CsSbBr4 in P21/c, #14 | r2SCAN+rVV10 | energy above the convex hull: 36 meV/atom | cohesive energy Ec: 2.74 eV atom⁻¹ | mass density: 4.26 g cm⁻³ | formation energy with SOC: -1.154 eV atom⁻¹
crystalline AgMo on amorphous HfO2 with 4.5 O/nm² between them | r2SCAN (remark: a learned potential made the glass; this method failed its lab check) | effective work function: 4.508 eV
LaVFe11 in Imm2, #44 | r2SCAN | magnetization: 1.64 T | P(EF): -41 %
VCrB4 in P6/mmm | r2SCAN | max. atomic-sphere spin moment ms: 2.26 μB
Sc2CuGa3 in Pmm2 | r2SCAN | mass density: 5.90 g cm⁻³ | formation energy with respect to competing phases: 31 meV/atom | cohesive energy Ec: 4.01 eV atom⁻¹ | D(EF): 0.58 per eV per atom
Cu2MoSe4 in I-42m, holes | r2SCAN + SOC (remark: The undoped crystal's own electrons and holes change the coefficient by 10 μV/K or more up to 10¹⁸ per cm³ at 900 K, and the second set's often at heavier doping and lower temperature too. Those values hang on the gap, and on giving electrons and holes the same relaxation time. r2SCAN usually makes a gap too narrow. HSE06 gives these bands a gap of 1.51 eV) | Seebeck coefficient S at T = 300 K and doping concentration 1e+18 cm⁻³: 555 μV/K | Seebeck coefficient S at T = 300 K and doping concentration 1e+19 cm⁻³: 360 μV/K | Seebeck coefficient S at T = 300 K and doping concentration 1e+20 cm⁻³: 191 μV/K | Seebeck coefficient S at T = 300 K and doping concentration 1e+21 cm⁻³: 69 μV/K
BaCa2Si3O9 in P-1 | r2SCAN | electron Fröhlich parameter αe: 2.90 | electron-polaron binding energy Eb: 155 meV | polaronic electron mass: 0.83 m_0 | averaged LO-phonon energy ELO: 51 meV
ordered Ge0.125Si0.875 in R3m, #160 | HSE06 | net magnetic moment μ: 0.00 Bohr magnetons per atom
LaNiPtGa in R3m, #160 | HSE06 | lowest zone-center optical phonon frequency (negative if imaginary): 82.87 cm^-1
Zr3Rh2IrZn3 in P-62m | r2SCAN | interband contribution to ε2 at 0.5 eV: 111 | interband contribution to ε2 at 0.75 eV: 49 | interband contribution to ε2 at 1 eV: 39 | interband contribution to ε2 at 1.25 eV: 22 | interband contribution to ε2 at 1.5 eV: 27 | interband contribution to ε2 at 2 eV: 16
Ag3InF6 in R-3c, #167 | r2SCAN | CBM effective mass: 0.48 m_0
C18H4Cl4N4S4 in P-1, #2 | r2SCAN | r²SCAN energy gap without spin-orbit interaction: 1.26 eV